Computed values

Compound & Space group & System & Theory & Remark & Result & experiment \\
\hline
2H-WSe2 & P63/mmc & Ir on W's site & r²SCAN+rVV10 with HSE06 band edges & further charges may be stable & free-to-bound emission linewidth at 300 K (electron capture in charge state +1) 0.16 eV & - \\
SrY$_3$Al$_8$ & P3m1 & - & r²SCAN & - & average imaginary part of the interband relative permittivity (800–2500 nm) 37 & - \\
IrCu$_2$Al$_4$ & Cmmm & - & r²SCAN & - & V$_{zz}$(Cu) 2.53 ×10²¹ V/m²; EFG asymmetry parameter η at the Cu site 0.86; Cu quadrupolar coupling constant C$_Q$ (absolute value) 13.5 MHz; maximum copper nuclear quadrupole resonance (NQR) frequency 7.53 MHz & - \\
CoFeSe$_3$ & C2/c & - & r²SCAN+rVV10 & the magnetic order is undecided & maximum local moment m$_{max}$ 3.30 μB; saturation magnetization 0.13 T; absolute DOS spin polarization at E$_F$ 10 %; energy gain of the FM state over the most stable alternative spin configuration -141.4 meV per magnetic atom & - \\
Pt$_3$Se$_4$Te$_2$ & Cm & at a pressure of 3 GPa & r²SCAN+D3(BJ) & - & density of states N(E) averaged over approximately E$_F$ ± 0.2 eV 0.295 states/eV per atom & - \\
YbMo6Se8 & R-3 & - & r²SCAN & - & Drude plasma energy ħΩ_p 1.10 eV; Fermi-surface rms average of v$_F$ 0.96 ×10⁵ m/s; bulk resistivity × electron mean free path 50.1 ×10⁻¹⁶ Ω m²; plasma frequency along the direction where it is lowest 0.96 eV; plasma frequency along the direction where it is highest 1.33 eV; resistivity–mean free path product along the best axis 35.1 ×10⁻¹⁶ Ω m² & - \\
VSbP & Immm & - & r²SCAN+rVV10 & - & E$_f$ -0.54 eV/atom & - \\
YAg5As & P4/mmm & - & GGA-PBEsol & - & atomic volume 19.7 Å3/atom & - \\
C18H16N14O2Zn & P-1 & - & r²SCAN+rVV10 & - & shortest O–H bond length 0.98 Å; shortest C–H bond length 1.08 Å; smallest nitrogen–nitrogen separation d$_{min}$ 1.30 Å; shortest C–N bond length 1.31 Å; smallest carbon–carbon separation d$_{min}$ 1.38 Å; shortest Zn–N bond length 2.10 Å & - \\
CsCuCl$_6$ & P$\bar{1}$ & - & r²SCAN+rVV10 shifted to the HSE06 gap & - & real part of the refractive index at 589 nm with the electric field 18° off the b axis 1.64; principal refractive index at 589 nm (50° from a) 2.14; n (λ = 589 nm, E at 38° to c) 2.39 & - \\
Nb$_2$PdS$_6$ & C2/m & - & r²SCAN with spin–orbit coupling & The undoped crystal's own electrons and holes change the coefficient by 10 μV/K or more up to 10²⁰ per cm³ at 300 K, up to 10²⁰ at 600 K and up to 10²¹ at 900 K, and the second set's often at heavier doping and lower temperature too. Those values, of which some even have their sign reversed, hang on the overlap, and on giving electrons and holes the same relaxation time. r2SCAN can close a real gap. HSE06 gives these bands a gap of 0.01 eV & undoped electrical conductivity normalised by relaxation time τ (third principal axis, 300 K) 1.1 ×10¹⁸ per Ω m s; undoped electrical conductivity normalised by relaxation time τ (third principal axis, 600 K) 1.3 ×10¹⁸ per Ω m s; undoped electrical conductivity normalised by relaxation time τ (third principal axis, 900 K) 1.6 ×10¹⁸ per Ω m s & - \\
BN/ZrS$_3$ van der Waals heterostructure & - & - & HSE06 with r²SCAN's spin-orbit shift & - & calculated band gap E$_g$ of ZrS$_3$ 2.01 eV; calculated band gap E$_g$ of BN 5.65 eV & - \\
CaIr$_3$Sn$_2$ & P6/mmm & - & r²SCAN & - & atomic volume 19.8 Å3/atom & - \\
Y$_7$CoI$_{12}$ & R$\bar{3}$ & - & r²SCAN+rVV10 & - & energy above hull (E$_{hull}$) 0.0 meV/atom; crystal binding energy relative to isolated atoms 4.05 eV/atom; density ρ 5.04 g/cc; E$_{form}$ (SOC) -1.391 eV/atom & - \\
Fe3Si & Fm-3m & - & r²SCAN & - & maximum local moment m$_{max}$ 2.65 μB; saturation magnetization 1.718 T; absolute DOS spin polarization at E$_F$ 40 %; energy gain of the FM state over the most stable alternative spin configuration 80 meV per magnetic atom & ordered moment 2.15 μB (Cu2MnAl type, for Fe, Fe II site), saturation magnetisation 1.24 T \\
amorphous As41Ge29Te30 & - & - & r²SCAN+rVV10 & a learned potential made the glass & density ρ 5.23 g/cc & - \\
Al$_2$Se$_2$S & Imm2 & - & r²SCAN with spin–orbit coupling & - & magnitude of the valence-band spin splitting 0.00 meV; conduction-band spin splitting Δ$_c$ 0.00 meV & - \\
KV$_5$S$_8$ & Cm & - & r²SCAN & - & mean phonon frequency 234 cm⁻¹; Debye temperature Θ$_D$ based on the mean phonon frequency ⟨ω⟩ 448 K; width of the largest phonon bandgap 0 cm⁻¹; vibrational zero-point energy 43.5 meV/atom; specific isochoric heat capacity c$_v$ at T = 298 K 0.565 J/(g K) & - \\
BeCd3Se2Te2 & Cmm2 & - & TASK & doubtful & directionally averaged hole effective mass (harmonic mean) 0.437 m_0 & - \\
CaBi2O6 & P42/mnm & holes & HSE06 with spin–orbit coupling & - & max. power factor/τ (T = 300 K) 5.9 ×10¹⁰ W/(m K² s); max. power factor/τ (T = 600 K) 14 ×10¹⁰ W/(m K² s); max. power factor/τ (T = 900 K) 19 ×10¹⁰ W/(m K² s) & - \\
Sc4BiSb3 & I4/mmm & - & r²SCAN+rVV10 & - & bulk modulus B 71 GPa & - \\
BiSO & I4/mmm & - & r²SCAN & - & E$_f$ -0.88 eV/atom & - \\
Zr$_4$O$_5$N$_2$ & P1 & - & r²SCAN & - & bulk modulus B 225 GPa & - \\
CaMg2As2 & P-3m1 & - & G0W0 with spin-orbit coupling & - & calculated bandgap energy 2.41 eV & - \\
Hf2MoRu5B2 & P4/mbm & - & r²SCAN & - & average imaginary part of the interband relative permittivity (800–2500 nm) 19 & - \\
PdNi$_3$Sn$_3$ & Cm & - & PET-OMat-S (machine-learned potential) & - & E$_f$ -0.21 eV/atom & - \\
orthorhombic InNi2Nd (100) & No. 51 & top layer Ni, then NdNiIn & r²SCAN & - & electron work function 3.89 eV & - \\
La2MnO5 & P21/c & - & r²SCAN+U & - & hole eff. mass (b direction) 4.1 m_0; hole effective mass at 8° from the c axis 4.2 m_0; hole effective mass at 8° from the normal to the bc plane 10 m_0 & - \\
Ti$_4$AuGeC$_2$ & P$\bar{6}$m2 & - & r²SCAN & - & Drude plasma energy ħΩ_p 3.03 eV; Fermi-surface rms average of v$_F$ 2.72 ×10⁵ m/s; bulk resistivity × electron mean free path 17.3 ×10⁻¹⁶ Ω m²; plasma frequency along the direction where it is lowest 2.57 eV; plasma frequency along the direction where it is highest 3.24 eV; resistivity–mean free path product along the best axis 16.0 ×10⁻¹⁶ Ω m² & - \\
HoCuPb & P6$_3$mc & - & r²SCAN & - & G 52.3 GPa; Young's modulus 129 GPa; Poisson coefficient 0.23; density ρ 11 g/cc; bulk modulus (K) 78.5 GPa; universal anisotropy index A^U 0.15 & - \\
Ta$_2$PdSe$_6$ & C2/m & n-type carriers & r²SCAN with spin–orbit coupling & The undoped crystal's own electrons and holes change the coefficient by 10 μV/K or more up to 10²¹ per cm³ at 300 K, up to 10²¹ at 600 K and up to 10²¹ at 900 K, and the second set's often at heavier doping and lower temperature too. Those values hang on the overlap, and on giving electrons and holes the same relaxation time. r2SCAN can close a real gap & thermoelectric power at 600 K and a carrier density of 1e+18 cm⁻³ -15 uV/K; thermoelectric power at 600 K and a carrier density of 1e+19 cm⁻³ -15 uV/K; thermoelectric power at 600 K and a carrier density of 1e+20 cm⁻³ -16 uV/K; thermoelectric power at 600 K and a carrier density of 1e+21 cm⁻³ -17 uV/K & - \\
melt-quenched amorphous Si$_{0.85}$Al$_{0.15}$O$_{1.17}$N$_{0.5}$ & - & - & a learned potential & - & density ρ 2.590 g/cc; total atom concentration 77.665 atoms/nm³; average cation coordination 4.012 & - \\